Computed values

formula, space group, case, functional, result, expt.
FeGeSr, P4/nmm, -, r²SCAN, largest on-site spin moment (sphere-integrated) 2.94 μB, -
bismuth antimonate (BiSbO4), I41/a, -, SG4, min. optical phonon freq. at Γ (imag. as negative) 51.32 cm^-1, -
MoO6ScSn, P42nm, 119Sn Mössbauer spectrum, r²SCAN, Sn isomer shift δ (vs. CaSnO3 or SnO2) 0.23 mm/s; quadrupolar splitting for Sn -0.63 mm/s; electric field gradient V_zz at Sn 7.16 ×10²¹ V/m²; EFG asymmetry parameter η at the Sn site 0.60, -
Lu12O28OsTa3, C2, -, HSE06, calculated energy gap 2.73 eV, -
CaLa2O6V, P21/c, -, r²SCAN+U, enthalpy of formation -3.37 eV atom⁻¹, -
CuGa3Sr, Cmcm, -, r²SCAN, single-crystal elastic constant C44 43.5 GPa; single-crystal elastic constant C55 51.4 GPa; single-crystal elastic constant C66 47.3 GPa, -
CaLiO9P3, P-1, -, r²SCAN, clamped-ion dielectric permittivity ε(∞) 2.56; ionic dielectric constant 4.07; refractive index 1.60; optical birefringence 0.028; reflectivity below the band gap 0.053; high-frequency polarizability α_∞ 13.5 Å³ per formula unit, -
Al2Au3NiZr2, P3m1, -, r²SCAN, single-crystal elastic constant C11 236 GPa; single-crystal elastic constant C12 118 GPa; single-crystal elastic constant C13 101 GPa; single-crystal elastic constant C33 253 GPa; single-crystal elastic constant C44 58.6 GPa; single-crystal elastic constant C14 13.7 GPa, -
Sr4HfSb4, P-43n, -, HSE06, calculated energy gap 1.79 eV, -
tetragonal triuranium silicide, -, -, PBE0, enthalpy of formation -0.32 eV atom⁻¹, "formation enthalpy -22 kcal/mol, or -0.239 eV/atom (298 K)"
3R-zirconium(II) chloride, R3m, -, PBE0, calculated energy gap 2.12 eV, -
Te3Ti2, P-31c, -, r²SCAN+rVV10, Ti 3d projected DOS at the Fermi level (states/eV per Ti atom) 0.96; Te 5s projected DOS at the Fermi level (states/eV per Te atom) 0.004; Te 5p projected DOS at the Fermi level (states/eV per Te atom) 0.086, -
CaCl3F12, R3c, -, r²SCAN, electronic DOS at the Fermi energy 0.75 per eV per atom, -
zinc-blende indium monophosphide, F-43m, -, LDA, elastic stiffness constant C33 100 GPa; elastic stiffness constant C44 45.4 GPa; elastic stiffness constant C66 45.4 GPa, C44 46 GPa (cubic ZnS structure)
silver(I) metaphosphate (AgPO3), P21/c, -, r²SCAN, average partial charge on silver by Bader partitioning 0.75 e; average partial charge on phosphorus by Bader partitioning 3.85 e; average partial charge on oxygen by Bader partitioning -1.53 e, -
Mo3Se6Te2W, P3m1, -, r²SCAN+rVV10, bulk modulus 48 GPa, -
hexagonal barium vanadium trisulfide, -, -, r²SCAN, real part of the dielectric constant at a wavelength of 633 nm 7.5; ε″(633 nm) 2.4, -
C12H12Cl2N2Pt, C2/c, -, r²SCAN+rVV10 shifted to the HSE06 gap, real part of the refractive index at 589 nm with the electric field 3° off the a axis 1.65; refractive index n along [010] at λ = 589 nm 2.14; refractive index at 589 nm for light polarized nearly perpendicular to the ab plane 2.31, -
MgHf3In4, Pmna, -, r²SCAN, interband contribution to ε_2 at 3 eV 18; interband contribution to ε_2 at 5 eV 8.8, -
As2CoNiScTi, R3m, -, "r²SCAN with the gap of HSE06, with independent particles", thin-film extinction coefficient (k) at λ = 365 nm 2.95; film RI at 365 nm 3.92, -
RbUO3Cl, P21/m, at 300 K, r²SCAN, median mean free path (MFP) of heat-conducting phonons 2.9 nm; median speed of heat-carrying phonons 1.8 km s⁻¹; median lifetime of the phonons responsible for heat conduction 1.8 ps, -
Au3Sn2, Fdd2, -, r²SCAN, average Bader volume per Au atom 21.8 Å^3; average Bader volume per Sn atom 20.1 Å^3, -
Ca2RhSr, Cmcm, Sr 3d5/2 core level, HSE06, BE relative to E_F 132.26 eV, -
Ge2Ir2Mg, Pmmn, -, MS1, N(E) within ~0.2 eV of E_F 0.312 states/eV per atom, -